Computed values

| Crystal | Space group | System | Theory | Remark | Result |
|---|---|---|---|---|---|
| interface between CoGa and InP(110) | - | - | r2SCAN with HSE06 band edges | this method failed a lab check: a barrier's change between two contacts on one III–V crystal; this method failed a lab check: a barrier's change between two nitrides or other such compounds on Si or Ge | E_c − E_F at the interface 0.26 eV; E_F − E_v at the interface 1.07 eV |
| CdNi(SO4)2 | P-3m1 | - | r2SCAN+U | - | hull distance 70 meV atom⁻¹; calculated density 4.19 g cm⁻³ |
| ZrNiPt2 | I4/mmm, tetragonal | - | DFT (r2SCAN) | - | zz component of the Zr electric-field-gradient tensor in its principal axis system -5.60 ×10²¹ V/m²; zirconium electric field gradient (EFG) asymmetry parameter 0.00; Zr quadrupolar coupling constant C_Q (absolute value) 23.8 MHz; max. NQR freq. (Zr) 7.15 MHz; zz component of the Ni electric-field-gradient tensor in its principal axis system -6.23 ×10²¹ V/m²; nickel electric field gradient (EFG) asymmetry parameter 0.00 |
| BaHf3V8O24 | P-1, triclinic | - | hybrid DFT (HSE06) | the magnetic order is undecided | maximum on-site magnetic moment 0.72 Bohr magnetons |
| PdPt2Ag4 | R-3m, rhombohedral | - | DFT (r2SCAN) | - | absorptive part ε_2 of the interband dielectric function averaged from 800 to 2500 nm 25 |
| CaTiO3 | R-3, rhombohedral | - | DFT (r2SCAN) | - | number of electrons in occupied 3d states per Ti atom 2.0; occupied Ti 3d band centre relative to the VBM -2.53 eV; number of electrons in occupied 2p states per O atom 5.1; occupied O 2p band centre relative to the VBM -1.67 eV |
| Ba2Ir3 | Cmce, orthorhombic | - | DFT (r2SCAN) | - | rigidity modulus 27.8 GPa; elastic modulus (E) 74.5 GPa; lateral contraction ratio ν 0.34; calculated density 11.4 g cm⁻³; bulk modulus 72.6 GPa; A_U 0.42 |
| TiAl3-type Pd3In | - | at 600 K | DFT (r2SCAN) | - | Λ_median of heat-carrying phonons 3.0 nm; median group speed of heat-conducting phonon modes 2.2 km/s; median lifetime of the phonons responsible for heat conduction 1.2 ps |
| P4S10 | P-1, triclinic | - | r2SCAN+rVV10 | - | m* of holes at 33° from the normal to (001) 2.2 m₀; hole effective mass at 34° from the b axis 4.6 m₀; hole eff. mass (45° from c) 11 m₀ |
| ordered Zr0.2Ti0.8Ir | P4/mmm, tetragonal | - | DFT (r2SCAN) | - | average QTAIM charge of Zr 1.49 e; average QTAIM charge of Ti 1.56 e; average QTAIM charge of Ir -1.55 e |
| BiTeF | R3m, rhombohedral | - | r2SCAN+rVV10 | - | calculated density 7.29 g cm⁻³; crystal binding energy relative to isolated atoms 3.17 eV/atom |
| RaPb3Cl8 | Pm-3m, cubic | - | r2SCAN+rVV10 | - | zz component of the Ra electric-field-gradient tensor in its principal axis system 0.00 ×10²¹ V/m²; zz component of the Pb electric-field-gradient tensor in its principal axis system -2.27 ×10²¹ V/m²; lead electric field gradient (EFG) asymmetry parameter 0.00; zz component of the Cl electric-field-gradient tensor in its principal axis system -3.96 ×10²¹ V/m²; chlorine electric field gradient (EFG) asymmetry parameter 0.00; Cl quadrupolar coupling constant C_Q (absolute value) 7.83 MHz |